- NiFe2O4 (spinel, Fd-3m, 56 atoms per cell, powder, XRD): volume of the unit cell (experimental) 581 Å³